Simulation summary

We ran r2SCAN+rVV10 on calcium bromide (No. 166) and found that its cell volume (hexagonal axes) is 581.4 Å³ and its number of formula units Z is 6.
We ran PBE on luzonite-type In0.25Ga0.75P and found that its volume of the unit cell (8 atoms) is 177.4 Å³ and its volume per atom is 22.17 Å³.